Simulation summary

- yttrium sulfide (YS) [No. 225]: a learned potential, quasi-harmonic to first order, at constant pressure, without any electrons' part, on a structure that the potential relaxed and DFT didn't C_p at 300 K (MLIP) 46.2 J/(mol K)
- NOP [No. 76]: a learned potential, quasi-harmonic to first order, at constant pressure, without any electrons' part, on a structure that the potential relaxed and DFT didn't C_p at 300 K (MLIP) 41.1 J/(mol K)
- CuZr2N3 [R-3m]: a learned potential, quasi-harmonic to first order, at constant pressure, without any electrons' part, on a structure that the potential relaxed and DFT didn't C_p at 300 K (MLIP) 114.6 J/(mol K)
- yttrium cobalt carbide (YCoC) [No. 131]: a learned potential, quasi-harmonic to first order, at constant pressure, on a structure that the potential relaxed and DFT didn't C_p at 300 K (MLIP) 60.3 J/(mol K)
- rock salt SeY [No. 225]: a learned potential, quasi-harmonic to first order, at constant pressure, without any electrons' part, on a structure that the potential relaxed and DFT didn't C_p at 300 K (MLIP) 48.6 J/(mol K)
- chromium oxide (CrO2) [No. 60]: a learned potential, quasi-harmonic to first order, at constant pressure, on a structure that the potential relaxed and DFT didn't C_p at 300 K (MLIP) 55.5 J/(mol K)
- DyCoB4 [Pbam]: a learned potential, quasi-harmonic to first order, at constant pressure, without any electrons' part, on a structure that the potential relaxed and DFT didn't C_p at 300 K (MLIP) 100.2 J/(mol K)
- AlC3V4 MAX phase [No. 194]: a learned potential, quasi-harmonic to first order, at constant pressure, without any electrons' part, on a structure that the potential relaxed and DFT didn't C_p at 300 K (MLIP) 143.2 J/(mol K)